First-principles data

[r2SCAN] TiTaFe3Al (P63mc): D_calc = 8.68 g/cm3, E_coh per atom = 5.31 eV atom⁻¹, N(EF) = 0.392 per eV per atom
[r2SCAN] GeH2S3 (Cc): D_calc = 2.32 g/cm3, signed distance to the hull of all other phases (positive above) = 3 meV atom⁻¹, E_coh per atom = 3.19 eV atom⁻¹
[r2SCAN] HgTa2O6 (R32): D_calc = 9.28 g/cm3, E_coh per atom = 6.18 eV atom⁻¹
[r2SCAN] NaZnBi (P63mc): D_calc = 6.74 g/cm3, signed distance to the hull of all other phases (positive above) = -18 meV atom⁻¹, E_coh per atom = 1.90 eV atom⁻¹, N(EF) = 0.01 per eV per atom
[r2SCAN] KRh3B2 (P6/mmm): D_calc = 7.66 g/cm3, E_coh per atom = 5.21 eV atom⁻¹, N(EF) = 0.233 per eV per atom
[PBEsol] YbZn5 (P6/mmm): D_calc = 8.47 g/cm3, N(EF) = 0.56 per eV per atom
[PBEsol] Ca2TeS (P4/mmm): D_calc = 3.672 g/cm3, mean nearest-neighbour distance = 3.003 angstrom, average nearest-neighbor distance around S (CN = 6) = 3.004 angstrom, average nearest-neighbor distance around Te (CN = 6) = 3.004 angstrom
[r²SCAN+rVV10] Li2YVN3 (C2/m): D_calc = 3.90 g/cm3, E_coh per atom = 5.05 eV atom⁻¹
[r²SCAN+D4] Bi3Al2Te3I3Br6 (Cm): D_calc = 4.89 g/cm3, signed distance to the hull of all other phases (positive above) = 37 meV atom⁻¹
[r²SCAN+rVV10] KNa2In2Bi3 (Cmcm): D_calc = 6.04 g/cm3, signed distance to the hull of all other phases (positive above) = 47 meV atom⁻¹, E_coh per atom = 2.34 eV atom⁻¹, N(EF) = 0.09 per eV per atom
[r2SCAN] Cs4PdGa5 (I4mm): D_calc = 5.12 g/cm3, signed distance to the hull of all other phases (positive above) = 120 meV atom⁻¹, E_coh per atom = 2.27 eV atom⁻¹, N(EF) = 0.58 per eV per atom
[r2SCAN] MnCuH2 (P4/mmm): D_calc = 6.29 g/cm3, E_coh per atom = 2.82 eV atom⁻¹, N(EF) = 0.202 per eV per atom
[r2SCAN] MgFe2Ge2 (I4/mmm): D_calc = 6.05 g/cm3, E_coh per atom = 3.76 eV atom⁻¹, N(EF) = 0.416 per eV per atom
[r²SCAN+rVV10] brannerite-type magnesium metavanadate (C2/m): D_calc = 3.76 g/cm3, signed distance to the hull of all other phases (positive above) = -11 meV atom⁻¹, E_coh per atom = 5.90 eV atom⁻¹
[PBE] cobalt monoboride (CoB) (Pnma): D_calc = 7.48 g/cm3, E_coh per atom = 6.03 eV atom⁻¹, N(EF) = 0.14 per eV per atom; vs measured: density = 7.29 g/cm³
[r2SCAN] GdIr5 (F-43m): D_calc = 18.40 g/cm3, E_coh per atom = 6.62 eV atom⁻¹
[r²SCAN+rVV10] Ta2I7Br (Cm): D_calc = 6.27 g/cm3, E_coh per atom = 3.41 eV atom⁻¹
[r2SCAN] Mn4FeIr (Amm2): D_calc = 9.66 g/cm3, signed distance to the hull of all other phases (positive above) = 71 meV atom⁻¹, E_coh per atom = 4.29 eV atom⁻¹, N(EF) = 0.64 per eV per atom
[r2SCAN] Zintl phase sodium thallide: D_calc = 7.19 g/cm3, signed distance to the hull of all other phases (positive above) = -18 meV atom⁻¹, E_coh per atom = 1.75 eV atom⁻¹, N(EF) = 0.262 per eV per atom
[r2SCAN] Li2HfF6 (P-31m): D_calc = 5.21 g/cm3, signed distance to the hull of all other phases (positive above) = -15 meV atom⁻¹, E_coh per atom = 5.36 eV atom⁻¹
[PBE] CsMgAs (P4/nmm): D_calc = 3.97 g/cm3, E_coh per atom = 2.39 eV atom⁻¹
[r²SCAN+rVV10] Tc3Ge3As4 (Im-3m): D_calc = 8.11 g/cm3, E_coh per atom = 4.62 eV atom⁻¹, N(EF) = 0.266 per eV per atom
[PBE] Mg5Be2B12 (R-3m): D_calc = 2.59 g/cm3, signed distance to the hull of all other phases (positive above) = 26 meV atom⁻¹, E_coh per atom = 4.83 eV atom⁻¹, N(EF) = 0.21 per eV per atom
[r²SCAN+rVV10] Ba3NiO5 (I4/mcm): D_calc = 6.07 g/cm3, signed distance to the hull of all other phases (positive above) = 75 meV atom⁻¹, E_coh per atom = 5.18 eV atom⁻¹, N(EF) = 0.38 per eV per atom